{"formula": "As4 Ge1 Hg2 Si1", "sg": "I-4", "xc": "r²SCAN+rVV10", "Pugh ratio (K/G)": 2.06, "vl [km s⁻¹]": 4.03, "sound velocity vT (shear mode) [km s⁻¹]": 2.19, "average speed of sound [km s⁻¹]": 2.44, "θD [K]": 250, "minimum lattice thermal conductivity [W/(m·K)]": 0.56}
{"formula": "Ag3 Ge1 Sr1", "sg": "P4/nmm", "xc": "r²SCAN", "remark": "metallic, and in good metals electrons carry most of the heat", "Pugh ratio (K/G)": 2.82, "vl [km s⁻¹]": 3.58, "sound velocity vT (shear mode) [km s⁻¹]": 1.76, "average speed of sound [km s⁻¹]": 1.97, "θD [K]": 209, "minimum lattice thermal conductivity [W/(m·K)]": 0.50}
{"formula": "Ba4 Hf5 O15 Sr1", "sg": "R-3m", "xc": "r²SCAN", "Pugh ratio (K/G)": 1.59, "vl [km s⁻¹]": 6.24, "sound velocity vT (shear mode) [km s⁻¹]": 3.65, "average speed of sound [km s⁻¹]": 4.05, "θD [K]": 495, "minimum lattice thermal conductivity [W/(m·K)]": 1.3}
{"formula": "Al1 Ni5 Sc4", "sg": "P4/mmm", "xc": "r²SCAN", "remark": "metallic, and in good metals electrons carry most of the heat", "Pugh ratio (K/G)": 2.47, "vl [km s⁻¹]": 5.83, "sound velocity vT (shear mode) [km s⁻¹]": 2.99, "average speed of sound [km s⁻¹]": 3.35, "θD [K]": 406, "minimum lattice thermal conductivity [W/(m·K)]": 1.1}
{"formula": "Na1 Nb1 S2", "sg": "P6_3/mmc", "xc": "r²SCAN", "Pugh ratio (K/G)": 1.53, "vl [km s⁻¹]": 6.11, "sound velocity vT (shear mode) [km s⁻¹]": 3.61, "average speed of sound [km s⁻¹]": 4.00, "θD [K]": 456, "minimum lattice thermal conductivity [W/(m·K)]": 1.1}
{"formula": "Ga1 Te4 Y5", "sg": "I4/m", "xc": "r²SCAN+rVV10", "remark": "metallic, and in good metals electrons carry most of the heat", "Pugh ratio (K/G)": 1.70, "vl [km s⁻¹]": 4.37, "sound velocity vT (shear mode) [km s⁻¹]": 2.51, "average speed of sound [km s⁻¹]": 2.79, "θD [K]": 271, "minimum lattice thermal conductivity [W/(m·K)]": 0.56}
{"formula": "Ru2GaGe", "sg": "Fm-3m", "xc": "r²SCAN", "remark": "metallic, and in good metals electrons carry most of the heat", "Pugh ratio (K/G)": 2.64, "vl [km s⁻¹]": 5.74, "sound velocity vT (shear mode) [km s⁻¹]": 2.88, "average speed of sound [km s⁻¹]": 3.23, "θD [K]": 404, "minimum lattice thermal conductivity [W/(m·K)]": 1.1}
{"formula": "C11H10Cu2I2N2S", "sg": "P-1", "xc": "r²SCAN+rVV10", "Pugh ratio (K/G)": 2.61, "vl [km s⁻¹]": 3.12, "sound velocity vT (shear mode) [km s⁻¹]": 1.57, "average speed of sound [km s⁻¹]": 1.76, "θD [K]": 226, "minimum lattice thermal conductivity [W/(m·K)]": 0.65}